First-principles data

Task: estimate the r2SCAN+rVV10 with HSE06 band edges result for S substituting for As in orthorhombic silicon diarsenide (4h site at (0.05, 0.89, 0.5), under the most favorable growth conditions for the defect) (remark: further charges may be stable).
Answer: E_form at the VBM (q = +1) 0.31 eV and E_form at the VBM (q = -1) 3.04 eV

Q: What does r2SCAN+rVV10 with HSE06 band edges give for the Bi2Te2Se/SnS2 vdW heterojunction?
A: The conduction-band offset (top layer minus the bottom layer) is -0.149 eV.